Calculated properties

With DFT-r2SCAN, we obtain for Cs₂LiIn₃F₁₂ (cesium lithium indium fluoride) [R-3m, No. 166] a conduction-band effective mass of 0.61 m_e.
With DFT-r2SCAN, we obtain for In₆GaAlN₈ (indium gallium aluminum nitride) [P3m1, No. 156] (-1.2% biaxial strain in the (0001) plane) a conduction-band effective mass of 0.09 m_e.
Calculations on CsRbO₂ (cesium rubidium oxide) [C2/c, No. 15] with DFT-HSE06 yield a conduction-band effective mass of 1.24 m_e.
With DFT-r2SCAN, we obtain for CsP₃O₈ [P-3, No. 147] a conduction-band effective mass of 0.59 m_e.
With r2SCAN+rVV10, we obtain for CdGaCl₄ (cadmium gallium chloride) [P-1, No. 2] a conduction-band effective mass of 0.76 m_e.
With r2SCAN+rVV10, we obtain for KPbAs [P63mc] a conduction-band effective mass of 0.26 m_e.
With DFT-HSE06, we obtain for NaGaSTe [Ima2, No. 46] (at 4.5 GPa) a conduction-band effective mass of 0.29 m_e.
Calculations on BaFe₂S₃ (barium iron sulfide) [Pm, No. 6] with DFT-r2SCAN yield a conduction-band effective mass of 21.00 m_e.
With DFT-r2SCAN, we obtain for Cu₄I₂BrCl [I-42m, No. 121] a conduction-band effective mass of 0.23 m_e.
Calculations on Na₂PbNiO₄ (sodium lead nickel oxide) [P2/m, No. 10] with r2SCAN+U yield a conduction-band effective mass of 0.38 m_e.
With DFT-HSE06, we obtain for NaPb4Ta3O12 [Im-3m] a conduction-band effective mass of 0.27 m_e.
With r2SCAN+rVV10, we obtain for Eu3SnI8 [R-3m] a conduction-band effective mass of 0.45 m_e.
With SCAN+rVV10, we obtain for PbZn₃Se₂Te₂ [R3m, No. 160] a conduction-band effective mass of 0.51 m_e.
With rev-vdW-DF2, we obtain for PtSnSe₃ (platinum tin selenide) [C2/m, No. 12] (+1.8% shear strain between [100] and [010]) a conduction-band effective mass of 0.24 m_e.
With HLE16, we obtain for CdBe₄S₃Te₂ [Imm2, No. 44] (+3.38% shear strain between [001] and [100]) (remark: doubtful) a conduction-band effective mass of 0.95 m_e.
Calculations on Y₃ScO₆ (yttrium scandium oxide) [R3, No. 146] (-0.8% uniaxial strain along [0001]) with DFT-PBEsol yield a conduction-band effective mass of 0.65 m_e.
With r2SCAN+rVV10+SOC, we obtain for FrCsAgScCl₆ [F-43m, No. 216] (remark: doubtful) a conduction-band effective mass of 6.09 m_e.
Calculations on C20H8S2 [P21/c] (at 3 GPa) with HSE06+D3(BJ) yield a conduction-band effective mass of 2.94 m_e.
With DFT-r2SCAN, we obtain for Ac₄Se₃STe₂ [Cm, No. 8] (remark: doubtful) a conduction-band effective mass of 0.45 m_e.
With DFT-r2SCAN, we obtain for K₂Hf(PO₄)₂ [P-3, No. 147] a conduction-band effective mass of 0.65 m_e.
Calculations on FrAgUSe₃ (francium silver uranium selenide) [Cmcm, No. 63] with r2SCAN+rVV10 yield a conduction-band effective mass of 2.60 m_e.
With r2SCAN+D3(BJ)-ATM, we obtain for Rb₂CdCl₂Br₂ [I4/mmm, No. 139] a conduction-band effective mass of 0.46 m_e.
With DFT-PBEsol, we obtain for the Cs-Mg-Sn compound Cs₂MgSn [Cmcm, No. 63] a conduction-band effective mass of 0.45 m_e.
With r2SCAN+rVV10, we obtain for Rb₂CuBr₄ (rubidium copper bromide) [P4/mmm, No. 123] a conduction-band effective mass of 14.00 m_e.
Calculations on MgBeGe2P4 [I-4] with DFT-PBEsol (remark: doubtful) yield a conduction-band effective mass of 0.40 m_e.
With r2SCAN+rVV10, we obtain for Ba₂Ag₂HfSe₅ (barium silver hafnium selenide) [C2/m, No. 12] a conduction-band effective mass of 0.46 m_e.
With DFT-r2SCAN, we obtain for CuRhS₂ (copper rhodium sulfide) [R-3m, No. 166] a conduction-band effective mass of 0.36 m_e.
With r2SCAN+rVV10, we obtain for C₁₆H₁₂BrN₃S [P-1, No. 2] a conduction-band effective mass of 3.30 m_e.
Calculations on W₂Mo₂S₇Se [P3m1, No. 156] with DFT (LDA) (remark: doubtful) yield a conduction-band effective mass of 0.65 m_e.
Calculations on C12H11NO6 [P-1] with r2SCAN+rVV10 yield a conduction-band effective mass of 10.00 m_e.
Calculations on tetragonal CHN [I4mm] (at 4 GPa) with r2SCAN+D3(BJ) yield a conduction-band effective mass of 1.08 m_e.
With DFT-r2SCAN, we obtain for orthorhombic BaTiO₃ a conduction-band effective mass of 0.79 m_e. As measured, BaTiO3 (phase not stated) has an electron mass of 10 m_e (smallest effective mass, slightly oxygen-deficient).